{"formula": "ordered In₀.₈₇₅Al₀.₁₂₅Sb", "sg": "F4̄3m", "xc": "GGA-PBEsol", "heat of formation [eV atom⁻¹]": -0.07}
{"formula": "KRhP4O12", "sg": "C2/m", "xc": "r2SCAN meta-GGA", "heat of formation [eV atom⁻¹]": -2.14}
{"formula": "PbLaAgSeTe₂", "sg": "Cmcm", "xc": "HSE06 hybrid DFT", "heat of formation [eV atom⁻¹]": -1.01}
{"formula": "orthorhombic AgCNS", "sg": "Pnnm", "xc": "PET-MAD-S 1.6 (machine-learned potential)", "heat of formation [eV atom⁻¹]": 0.17, "expt.": "AgCNS (thiocyanate, C2/c): formation enthalpy 21 kcal/mol (298 K)"}
{"formula": "Ag₂ScAlO₄", "sg": "P2/m", "case": "(1+1) SL", "xc": "DFT-LDA", "remark": "doubtful: it includes the strain energy of another functional's geometry", "heat of formation [eV atom⁻¹]": -2.35}
{"formula": "Ga2AlB2Sb5", "sg": "R3m", "xc": "HSE06 hybrid DFT", "heat of formation [eV atom⁻¹]": 0.14}
{"formula": "KLuSe₂", "sg": "P3̄m1", "xc": "optB88-vdW", "heat of formation [eV atom⁻¹]": -1.78}
{"formula": "VFe₄Ir₁₅", "sg": "P4/mmm", "xc": "r2SCAN meta-GGA", "heat of formation [eV atom⁻¹]": -0.18}
{"formula": "Rb₂WO₃(SeO₃)", "sg": "Pnma", "xc": "HSE06 hybrid DFT", "heat of formation [eV atom⁻¹]": -1.77}
{"formula": "K₂AmTe₃O₁₂", "sg": "R3̄m", "xc": "r2SCAN meta-GGA", "heat of formation [eV atom⁻¹]": -1.60}
{"formula": "YGaSiGe", "sg": "P4/mmm", "case": "(1+1) SL", "xc": "TM", "remark": "doubtful: it includes the strain energy of another functional's geometry", "heat of formation [eV atom⁻¹]": -0.50}
{"formula": "Fe₃Ga", "sg": "Pm3̄n", "xc": "r2SCAN meta-GGA", "heat of formation [eV atom⁻¹]": -0.05}
{"formula": "Hg4SiO4", "sg": "P1", "xc": "r2SCAN+rVV10", "heat of formation [eV atom⁻¹]": -1.21}
{"formula": "C₈H₅Cl₂NO₂S₄", "sg": "P1̄", "xc": "r2SCAN+rVV10", "heat of formation [eV atom⁻¹]": -0.12}
{"formula": "LaAc₄S₅", "sg": "I4/m", "xc": "r2SCAN+rVV10", "heat of formation [eV atom⁻¹]": -2.35}
{"formula": "K2CuSnCl5", "sg": "Cmc21", "xc": "r2SCAN+rVV10", "heat of formation [eV atom⁻¹]": -1.57}